First-principles data

Au4 K4 S1 Se3 in #6 | r²SCAN (remark: doubtful: two programs disagree under PBEsol) | mean bond length at the S site for 2-fold coordination: 2.329 Å
Ba5 Rh3 in #193 | r²SCAN | Vzz(Rh): -3.39 ×10²¹ V/m² | electric field gradient asymmetry η at the rhodium nucleus: 0.12
Cd1 Hg1 Te5 Zn3 in #44 | HSE06 | calculated minimum direct band gap: 1.455 eV
cadmium thioindate in #87 | BLYP | enthalpy of formation: -0.59 eV per atom
Cr1 F5 Ga1 in #15 | HSE06 | highest Cr on-site moment magnitude within atom-centered spheres: 3.12 μ_B
Hf4 K1 N1 O1 Rb1 Sb4 in #123 | r²SCAN | theoretical density: 7.12 g/cm³ | ΔE vs. competing phases: 30 meV atom⁻¹ | cohesive energy: 4.94 eV per atom | DOS at the Fermi level: 0.22 per eV per atom
Co1 Fe1 O4 Rh1 in #91 | r2SCAN+U | electron band mass: 30.00 m_e
Ru3 Ta2 V1 in #65 | r²SCAN | Ta 5d PDOS at EF (states/eV/Ta atom): 0.81 | V 3d PDOS at EF (states/eV/V atom): 1.41 | Ru 4d PDOS at EF (states/eV/Ru atom): 0.62